Simulation summary

Calculations on Ag1 Br1 Cl3 Na3 [Pm-3m] with r²SCAN+D3(BJ) yield a unit cell volume of 177.7 Å³ and a number of formula units Z of 1.